Calculated properties

When Ce4N2Te2Se [C2/m] is calculated with r2SCAN+rVV10, the magnetisation is 0.20 T and the spin polarisation at Fermi level is 80 %.
We ran r2SCAN+rVV10 on Pu2CsCl8 [P4/mmm] and found that its magnetisation is 0.30 T.
When C12H38CuN16O12 [P-1] is calculated with r2SCAN+rVV10, the magnetisation is 0.018 T.
We ran r2SCAN+rVV10 on AgPuCl6 [R-3] and found that its magnetisation is 0.17 T.
When ZnCo5Mn6 [Cmmm] is calculated with r²SCAN, the magnetisation is 2.14 T and the spin polarisation at Fermi level is 70 %.
When Pt2Pd7 [P-31m] is calculated with r²SCAN, the magnetisation is 0.31 T and the spin polarisation at Fermi level is -47 %.
We ran r²SCAN on GaNiCoHf [F-43m] and found that its magnetisation is 0.42 T and its spin polarisation at Fermi level is 63 %.
We ran r2SCAN+rVV10 on Eu2KBr6 [P-31m] and found that its magnetisation is 0.45 T and its spin polarisation at Fermi level is 100 %.
We ran r²SCAN on Ni2CoHf [P4/mmm] and found that its magnetisation is 0.19 T and its spin polarisation at Fermi level is -89 %.
When C24H30N8NiO12 [P-1] is calculated with r2SCAN+rVV10, the magnetisation is 0.035 T and the spin polarisation at Fermi level is 81 %.
We ran r2SCAN+U on MoNaSiO5 [C2/c] and found that its magnetisation is 0.12 T.
When CoCrV2 [P4/mmm] is calculated with r²SCAN, the magnetisation is 0.26 T and the spin polarisation at Fermi level is 80 %.
When CrRbSe2 [R3m] is calculated with r²SCAN, the magnetisation is 0.35 T.
We ran r2SCAN+U+rVV10 on V3OI7 [P3m1] and found that its magnetisation is 0.21 T.
When Rb2KEuF6 [P21/c] is calculated with r²SCAN, the magnetisation is 0.35 T.
When RuPb2CaO6 [R-3] is calculated with r²SCAN, the magnetisation is 0.17 T and the spin polarisation at Fermi level is 100 %.
We ran r2SCAN+rVV10 on V4Pd3Te16 [C2/m] and found that its magnetisation is 0.002 T and its spin polarisation at Fermi level is 11 %.
We ran r²SCAN on LuMnRh2 [Fm-3m] and found that its magnetisation is 0.83 T and its spin polarisation at Fermi level is 28 %.
We ran r²SCAN on CdNi4Y [F-43m] and found that its magnetisation is 0.086 T and its spin polarisation at Fermi level is -32 %.
When Ca2MnCu3Ge4 [P-4m2] is calculated with r²SCAN, the magnetisation is 0.22 T and the spin polarisation at Fermi level is 22 %.
When AlCo6Sc12 [Im-3] is calculated with r²SCAN, the magnetisation is 0.029 T and the spin polarisation at Fermi level is -32 %.
When Ni8Ta [I4/mmm] is calculated with r²SCAN, the magnetisation is 0.29 T and the spin polarisation at Fermi level is -68 %.
We ran r²SCAN on Ni5Fe2 [C2/c] and found that its magnetisation is 1.46 T and its spin polarisation at Fermi level is -67 %.
When Fe3CoAs8 [P2/m] is calculated with r²SCAN, the magnetisation is 0.035 T and the spin polarisation at Fermi level is 7 %.
When PdRh5Fe2 [I4/mmm] is calculated with r²SCAN, the magnetisation is 0.91 T and the spin polarisation at Fermi level is -4 %.
When UCs2Br2Cl4 [I4/mmm] is calculated with r2SCAN+U, the magnetisation is 0.071 T.
We ran r²SCAN on AlInAu2Pd2Ti2 [P-4m2] and found that its magnetisation is 0.048 T and its spin polarisation at Fermi level is -9 %.
We ran r²SCAN on Ca6Tc3O14 [P3] and found that its magnetisation is 0.038 T.
When RuCo3Hf4 [I4/mmm] is calculated with r²SCAN, the magnetisation is 0.27 T and the spin polarisation at Fermi level is 64 %.
When TcK6F12 [P-1] is calculated with r²SCAN, the magnetisation is 0.098 T.
When AlCaSr2Si2 [Ibam] is calculated with r²SCAN, the magnetisation is 0.049 T and the spin polarisation at Fermi level is 16 %.
We ran r²SCAN on Am2GaSbO7 [Imma] and found that its magnetisation is 1.00 T.